With DFT-HSE06, we obtain for triclinic KNiH$_{9}$C$_{2}$O$_{10}$ (P$\bar{1}$, triclinic) a calculated least direct gap of 6.34 eV.